Simulation summary

formula & symmetry & system & theory & remark & result \\
\hline
Rb₂AuBi & Cmcm, No. 63 & - & r²SCAN+rVV10 & - & CV,m at 50 K 73.6 J/(mol K); CV,m at 100 K 91.2 J/(mol K); CV,m at 200 K 97.6 J/(mol K); CV,m at 298 K 98.8 J/(mol K); CV,m at 600 K 99.6 J/(mol K); CV,m at 1000 K 99.6 J/(mol K) \\
ordered LaCo₂As₀.₅P₁.₅ & Amm2, No. 38 & - & PBEsol+DMFT & - & electronic specific-heat coefficient γ 27.615 mJ/(mol K²) \\
amorphous Al-Hf-Sr-O (cation ratio Al:Hf:Sr = 55:40:5) & - & - & r²SCAN+rVV10 & a learned potential made the glass & phonon contribution to the entropy at 300 K 2.04 k_B per atom; E_ZPE 78.9 meV per atom \\
Ca₃Ga₂Sn₄ & C2/m, No. 12 & - & DFT (r2SCAN) & - & energy above the convex hull 76 meV per atom; cohesive energy per atom 3.28 eV atom⁻¹; density of states at the Fermi level 0.21 per eV per atom; band-structure Sommerfeld coefficient γ_band 4.50 mJ/(mol K²); D_calc 5.02 g/cc; ΔEf with SOC -0.505 eV atom⁻¹ \\
Cs2Mg5Sn3 & I4/mmm & - & DFT (r2SCAN) & - & energy above the convex hull 0.0 meV per atom; cohesive energy per atom 2.25 eV atom⁻¹; density of states at the Fermi level 0.29 per eV per atom; band-structure Sommerfeld coefficient γ_band 6.9 mJ/(mol K²); D_calc 3.91 g/cc; ΔEf with SOC -0.282 eV atom⁻¹ \\
Pd₂Pt₅Ga & Pbam, No. 55 & - & DFT (r2SCAN) & - & energy above the convex hull 12 meV per atom; cohesive energy per atom 5.18 eV atom⁻¹; density of states at the Fermi level 1.01 per eV per atom; band-structure Sommerfeld coefficient γ_band 19.12 mJ/(mol K²); D_calc 17.38 g/cc; ΔEf with SOC -0.239 eV atom⁻¹ \\
FeCoRh4Ga2 & P4/mmm & - & DFT (r2SCAN) & - & energy above the convex hull 0.0 meV per atom; cohesive energy per atom 5.10 eV atom⁻¹; density of states at the Fermi level 0.18 per eV per atom; band-structure Sommerfeld coefficient γ_band 3.28 mJ/(mol K²); D_calc 10.44 g/cc \\
Pt₈Ge₂B & C2/m, No. 12 & - & DFT (r2SCAN) & - & energy above the convex hull 92 meV per atom; cohesive energy per atom 5.63 eV atom⁻¹; density of states at the Fermi level 0.35 per eV per atom; band-structure Sommerfeld coefficient γ_band 9.0 mJ/(mol K²); D_calc 17.07 g/cc; ΔEf with SOC -0.186 eV atom⁻¹ \\
6H-rubidium magnesium trichloride (RbMgCl3) & - & - & r²SCAN+rVV10 & - & phonon entropy at 50 K 30.5 J/(mol K); phonon entropy at 100 K 76.5 J/(mol K); phonon entropy at 200 K 145.0 J/(mol K); phonon entropy at 298 K 190.5 J/(mol K); phonon entropy at 600 K 275.0 J/(mol K); phonon entropy at 1000 K 338.0 J/(mol K) \\
Gd₂Re₂Si₂B & C2/m, No. 12 & - & DFT (r2SCAN) & - & cohesive energy per atom 6.15 eV atom⁻¹; density of states at the Fermi level 0.49 per eV per atom; band-structure Sommerfeld coefficient γ_band 8.12 mJ/(mol K²); D_calc 10.09 g/cc; ΔEf with SOC -0.621 eV atom⁻¹ \\
Re₃NiSi₄ & R3, No. 146 & - & a learned potential, harmonic, on a structure that the potential relaxed and DFT didn't & - & upper edge divided by lower edge of the lowest-frequency gap in the phonon spectrum computed with a machine-learning force field (1 without a gap) 1.21; zero-point energy from a machine-learned potential 45.7 meV per atom; vibrational entropy at 298 K from a machine-learning potential 204.8 J/(mol K) \\
KAuO₂ (potassium aurate(III)) & Pmmm, No. 47 & - & r²SCAN, harmonic, at constant volume & - & Cv (r2SCAN, harmonic, T = 298 K) 82.0 J/(mol K) \\
ordered MgTe₀.₈S₀.₂ & I4̄m2, No. 119 & - & r²SCAN+rVV10 & - & phonon entropy at 50 K 12.4 J/(mol K); phonon entropy at 100 K 28.2 J/(mol K); phonon entropy at 200 K 53.8 J/(mol K); phonon entropy at 298 K 71.6 J/(mol K); phonon entropy at 600 K 105.2 J/(mol K); phonon entropy at 1000 K 130.2 J/(mol K) \\
PdNiIn₂(110) slab & Fm3̄m, No. 225 & 4.5 Å film & PBEsol+DMFT & - & electronic specific-heat coefficient γ 8.732 mJ/(mol K²) \\
Zr₂PdAl & P4/mmm, No. 123 & - & PBEsol+DMFT & - & electronic specific-heat coefficient γ 6.420 mJ/(mol K²) \\
Lu4Hf3O12 & P-1 & - & DFT (r2SCAN) & - & CV,m at 50 K 68 J/(mol K); CV,m at 100 K 163 J/(mol K); CV,m at 200 K 298 J/(mol K); CV,m at 298 K 370 J/(mol K); CV,m at 600 K 443 J/(mol K); CV,m at 1000 K 462 J/(mol K) \\
Ta4Ga2CN & P-3m1 & - & DFT (r2SCAN) & - & energy above the convex hull 89 meV per atom; cohesive energy per atom 6.86 eV atom⁻¹; density of states at the Fermi level 0.28 per eV per atom; band-structure Sommerfeld coefficient γ_band 5.28 mJ/(mol K²); D_calc 13.29 g/cc; ΔEf with SOC -0.622 eV atom⁻¹ \\
Fe₂CoCuN & P4/mmm, No. 123 & - & DFT (r2SCAN) & - & energy above the convex hull 158 meV per atom; cohesive energy per atom 4.54 eV atom⁻¹; density of states at the Fermi level 0.79 per eV per atom; band-structure Sommerfeld coefficient γ_band 9.25 mJ/(mol K²); D_calc 7.70 g/cc \\
Ti6MnCo5 & Immm & - & DFT (r2SCAN) & - & energy above the convex hull 1 meV per atom; cohesive energy per atom 4.95 eV atom⁻¹; density of states at the Fermi level 0.55 per eV per atom; band-structure Sommerfeld coefficient γ_band 15.7 mJ/(mol K²); D_calc 6.66 g/cc \\
MnCo2ZnC & P4/mmm & - & DFT (r2SCAN) & - & energy above the convex hull 131 meV per atom; cohesive energy per atom 4.33 eV atom⁻¹; density of states at the Fermi level 0.65 per eV per atom; band-structure Sommerfeld coefficient γ_band 7.70 mJ/(mol K²); D_calc 7.52 g/cc \\
Nb₄AlGeC₂ & P6̄m2, No. 187 & - & PBEsol+DMFT & - & electronic specific-heat coefficient γ 6.784 mJ/(mol K²) \\
Ba3Ni2P4 & C2/m & - & DFT (r2SCAN) & - & energy above the convex hull 108 meV per atom; cohesive energy per atom 4.15 eV atom⁻¹; density of states at the Fermi level 0.42 per eV per atom; band-structure Sommerfeld coefficient γ_band 8.82 mJ/(mol K²); D_calc 5.03 g/cc \\
MgNi2Cd & Fm-3m & - & a learned potential, quasi-harmonic to first order, at constant pressure, on a structure that the potential relaxed and DFT didn't & - & heat capacity at constant pressure at 300 K by a learned potential 96.0 J/(mol K) \\
VCr₅Ir₆ & Immm, No. 71 & - & DFT (r2SCAN) & - & energy above the convex hull 2 meV per atom; cohesive energy per atom 5.71 eV atom⁻¹; density of states at the Fermi level 0.90 per eV per atom; band-structure Sommerfeld coefficient γ_band 25.3 mJ/(mol K²); D_calc 14.86 g/cc; ΔEf with SOC -0.307 eV atom⁻¹ \\